Task: estimate the r2SCAN+rVV10 result for Im-3m V(100) on Pm-3m BaNbO3(100).
Answer: work of interfacial separation 4.50 J/m², d_min (film–substrate) 1.96 angstrom and contact potential difference Φ(V) − Φ(BaNbO3) 1.61 eV